Computed values

[rSCAN] Mo2TaB6 in R-3m, rhombohedral (remark: doubtful: the cell and its end members may not have kept one structure): alloy formation enthalpy from the P6/mmm parent compounds TaB2 and MoB2 = -16.76 meV atom⁻¹